Calculations on V2Se3 in #11 with HSE06 yield a calculated Eg of 0.84 eV.
With r2SCAN, we obtain for K4OF2 in Pbam a conduction-band effective mass along a of 0.51 m0, a c-axis electron effective mass of 0.54 m0 and an electron mass parallel to the b-axis of 0.54 m0.
With r2SCAN, we obtain for KBeCrS3 in #63 an AFM–PM transition temperature TN of 37 K, a T_MFA of 101 K, an asymptotic Curie temperature of 61 K, an energy width of the spin-wave spectrum of 31 meV and a maximum magnon velocity of 4.2 km/s.
With PET-OMAD-S (machine-learned potential), we obtain for A15 V3Co (under uniaxial strain of -3% in the [001] direction) an E_strained − E_unstrained of 10.75 meV/atom and a longitudinal stress in uniaxial tension (+) or compression (−) of -9.719 GPa.
With r2SCAN, we obtain for NiPt3Al2 in #65 (remark: metallic, and in good metals electrons carry most of the heat) a bulk-to-shear modulus ratio of 2.77, a longitudinal sound velocity of 4.84 km/s, a sound velocity vT (shear mode) of 2.39 km/s, an average sound velocity of 2.68 km/s, a Debye characteristic temperature of 334 K and a κ_min of 0.93 W m⁻¹ K⁻¹.
Calculations on Nb2CAs MAX phase in P63/mmc with LDA yield a formation enthalpy of -0.75 eV/atom.
Calculations on Na6Ni3MnSb2O12 in #3 with r2SCAN+U, with HSE06's ε∞ yield a max. Gamma-point phonon frequency (incl. LO/TO splitting) of 644 cm-1.
Calculations on Pt3Bi2S2 in #199 with r2SCAN yield a per-atom electron population of the occupied Pt(5d) states of 8.9, an occupied Pt 5d band center relative to the Fermi level of -3.50 eV, a per-atom electron population of the occupied Bi(6s) states of 1.9, an occupied Bi 6s band center relative to the Fermi level of -11.30 eV, a per-atom electron population of the occupied Bi(6p) states of 2.8 and an occupied Bi 6p band center relative to the Fermi level of -3.79 eV.
With Boltzmann equation in the hybrid HSE06, we obtain for LiSbO3 in #52 a fractional contribution of the wave-like channel to κph at T = 300 K (BTE, HSE06 force constants) of 14.78 %, an anisotropy factor κ_lat(max)/κ_lat(min) at T = 300 K from the BTE with the HSE06 hybrid functional of 1.28, a lowest directional lattice thermal conductivity at 300 K from the Boltzmann transport equation with HSE06 of 3.33 W m⁻¹ K⁻¹, a mode-averaged phonon linewidth normalized by frequency at 300 K with the HSE06 hybrid functional of 5.6 % and an average lattice thermal conductivity at 300 K (HSE06) of 3.71 W m⁻¹ K⁻¹.
Calculations on Cd6SeS3Te2 in #5 with PBEsol (remark: without LO-TO splitting) yield a highest phonon wavenumber at q = 0 (without LO–TO splitting) of 266 cm-1.
Calculations on NbPt2S3Se3 in #156 with r2SCAN+D3(BJ) yield a frequency of the lowest Γ-point optical mode (negative values denote imaginary frequencies) of 24.73 cm-1.
With MS-B86bl, we obtain for RbFeF6 in #166 a hole effective mass (harmonic mean over directions) of 6.405 m0 and a largest local magnetic moment (spin contribution) of 2.379 μ_B.